When Fe3Al2Si3O12 [Cc] is calculated with r2SCAN+U, the one-dimensional rms displacement of Fe atoms at 298 K is 0.086 Å, the one-dimensional rms displacement of Al atoms at 298 K is 0.059 Å, the one-dimensional rms displacement of Si atoms at 298 K is 0.055 Å and the one-dimensional rms displacement of O atoms at 298 K is 0.071 Å.

We ran r2SCAN meta-GGA on La2Rh4P3 [I-4m2] and found that its shortest Rh–P bond length is 2.30 Å and its shortest La–P bond length is 3.09 Å.

We ran r2SCAN meta-GGA on rock salt ytterbium monophosphide and found that its free-carrier plasma frequency is 3.47 eV and its rms band velocity at the Fermi level is 1.92 ×10⁵ m/s.

We ran r2SCAN with spin–orbit coupling on hole-type charge carriers in ytterbium(II) iodide (YbI2) [P-3m1] (remark: The undoped crystal's own electrons and holes change the coefficient by 10 μV/K or more up to 10¹⁹ per cm³ at 300 K, up to 10²¹ at 600 K and up to 10²¹ at 900 K, and the second set's often at heavier doping and lower temperature too. Those values, of which some even have their sign reversed, hang on the gap, and on giving electrons and holes the same relaxation time. r2SCAN usually makes a gap too narrow. HSE06 gives these bands a gap of 2.43 eV; The holes are so heavy that they may hop rather than move in bands, which the calculation assumes) and found that its absolute Seebeck coefficient S(T = 300 K) at doping level N = 1e+18 cm⁻³ is -639 μV K⁻¹, its absolute Seebeck coefficient S(T = 300 K) at doping level N = 1e+19 cm⁻³ is 346 μV K⁻¹, its absolute Seebeck coefficient S(T = 300 K) at doping level N = 1e+20 cm⁻³ is 490 μV K⁻¹ and its absolute Seebeck coefficient S(T = 300 K) at doping level N = 1e+21 cm⁻³ is 296 μV K⁻¹.

When In3Ga2AlP6 [C222] is calculated with r2SCAN meta-GGA, the mean atomic volume is 22.9 Å^3/atom.

We ran r2SCAN+U on CoW3(PO4)6 [R3] and found that its magnetization M is 0.03 μB per atom.

We ran HSE06 hybrid DFT on Al on Li's site in K2LiAlH6 [R-3m] (remark: further charges may be stable) and found that its E(+2/0) - E_VBM is 2.68 eV and its E_CBM - E(+2/0) is 1.01 eV.

We ran r2SCAN+rVV10 on Na2LaBiS4 [P2/m] and found that its average electron effective mass is 0.44 m_e.

We ran r2SCAN meta-GGA on CePaS4 [I41/amd] and found that its heat of formation is -2.07 eV atom⁻¹.

When melt-quenched amorphous Si16.1Mg12.2Al11O60.8 is calculated with r2SCAN+rVV10 (remark: a learned potential made the glass), the vibrational specific heat (harmonic, T = 500 K) is 1.01 J g⁻¹ K⁻¹ and the vibrational specific heat (harmonic, T = 600 K) is 1.07 J g⁻¹ K⁻¹.

We ran PBEsol+DMFT on Ti3Sn [Pm-3m] ((110) biaxial strain, ε = -1.2%) and found that its largest persistent d-electron local moment in the paramagnet is 0.363 μB, its highest instantaneous on-site magnetic moment of the d electrons is 1.699 μB and its mass enhancement m*/m is 1.335.

We ran r2SCAN with spin–orbit coupling on KAg2Be2F7 [R32] and found that its spin splitting of the valence band is 28 meV and its spin splitting of the conduction band is 0.00 meV.

We ran r2SCAN meta-GGA on Ru2RhAl3 [Cmmm] and found that its electric field gradient (EFG) Vzz at ruthenium nuclei is -2.28 ×10²¹ V/m², its EFG asymmetry parameter η at the Ru site is 0.12, its Ru NQCC (absolute value) is 25.4 MHz, its frequency of the uppermost Ru NQR line is 7.59 MHz, its electric field gradient (EFG) Vzz at rhodium nuclei is 5.14 ×10²¹ V/m² and its EFG asymmetry parameter η at the Rh site is 0.15.

When C9H9NO2 [P-1] ((001) biaxial strain, ε = -1.2%) is calculated with r2SCAN+D3(BJ) (remark: doubtful), the average electron effective mass is 1.43 m_e.

When Tl3BrF2 [P21/m] is calculated with HSE06 hybrid DFT, the theoretical lowest direct bandgap is 3.69 eV, the theoretical E_gap with SO coupling is 3.41 eV and the theoretical direct band gap with SOC is 3.41 eV.

When Ca3Ag4Zn2 [C2/m] is calculated with r2SCAN meta-GGA, the hyperbolic spectral bandwidth Δ(ħω) is 0.00 eV and the average interband dielectric loss factor ε″ over the 800–2500 nm band is 33.